First-principles data

orthorhombic CeAm2N3 (space group Immm); r²SCAN; distance to the convex hull 8 meV per atom; energy of cohesion 5.25 eV per atom; DOS(E_F) 0.89 per eV per atom; bare linear specific-heat coefficient γ_b 12.54 mJ/(mol K²); density 11.59 g/cm^3; formation enthalpy with spin-orbit coupling -1.499 eV per atom
orthorhombic Cu2AsSe2S (space group Cmc2_1); r²SCAN; distance to the convex hull 51 meV per atom; energy of cohesion 3.29 eV per atom; DOS(E_F) 0.56 per eV per atom; bare linear specific-heat coefficient γ_b 7.92 mJ/(mol K²); density 4.92 g/cm^3
cubic Zr6RhBi (space group Pm-3); r²SCAN; distance to the convex hull 102 meV per atom; energy of cohesion 5.54 eV per atom; DOS(E_F) 1.09 per eV per atom; bare linear specific-heat coefficient γ_b 20.64 mJ/(mol K²); density 8.32 g/cm^3; formation enthalpy with spin-orbit coupling -0.288 eV per atom
monoclinic (CH7N4)2(C3H2N8) (space group P2_1); a learned potential, harmonic, at constant volume, without any electrons' part, on a structure that the potential relaxed and DFT didn't; harmonic heat capacity at 298 K by a learned potential 348 J/(mol K)
La7Y (space group Fm-3m); r²SCAN; distance to the convex hull 16 meV per atom; energy of cohesion 3.94 eV per atom; DOS(E_F) 1.64 per eV per atom; bare linear specific-heat coefficient γ_b 31.04 mJ/(mol K²); density 6.02 g/cm^3
tetragonal NbCoNiAl (space group P4_2/mmc); PBEsol+DMFT; Sommerfeld coefficient 15.832 mJ/(mol K²)
tetragonal CrPd12Au3 (space group P4/mmm); r²SCAN; distance to the convex hull 1 meV per atom; energy of cohesion 4.02 eV per atom; DOS(E_F) 1.32 per eV per atom; bare linear specific-heat coefficient γ_b 49.9 mJ/(mol K²); density 13 g/cm^3; formation enthalpy with spin-orbit coupling -0.089 eV per atom
orthorhombic thallium(I) metavanadate (TlVO3) (space group Pbcm); r²SCAN; heat capacity C_v at 50 K 39.5 J/(mol K); heat capacity C_v at 100 K 61.0 J/(mol K); heat capacity C_v at 200 K 84.0 J/(mol K); heat capacity C_v at 298 K 97.0 J/(mol K); heat capacity C_v at 600 K 114.5 J/(mol K); heat capacity C_v at 1000 K 120.5 J/(mol K)
hexagonal TiCrP (space group P-62m), +2.4% biaxial strain in the (0001) plane, other dimensions held; PBEsol+DMFT; Sommerfeld coefficient 5.073 mJ/(mol K²)
Ca2Rh5Sn4 (space group Fmmm); r²SCAN; distance to the convex hull 54 meV per atom; energy of cohesion 4.61 eV per atom; DOS(E_F) 0.40 per eV per atom; bare linear specific-heat coefficient γ_b 10.4 mJ/(mol K²); density 7.62 g/cm^3; formation enthalpy with spin-orbit coupling -0.571 eV per atom
NiCu2Al3 (space group P-3m1); PBEsol+DMFT; Sommerfeld coefficient 2.700 mJ/(mol K²)
V2PdPt9 (space group P4/mmm); r²SCAN; distance to the convex hull 0.0 meV per atom; energy of cohesion 5.78 eV per atom; DOS(E_F) 0.94 per eV per atom; bare linear specific-heat coefficient γ_b 26.5 mJ/(mol K²); density 18.27 g/cm^3; formation enthalpy with spin-orbit coupling -0.382 eV per atom